titanium niobium nitride TiNb3N4 (space group Pm-3m)
functional: DFT-r2SCAN
conventional cell volume (8 atoms): 83.68 Å³

pyrochlore KOs2O6
functional: BLYP
volume of the conventional unit cell (72 atoms): 1087 Å³
volume per atom: 15.10 Å³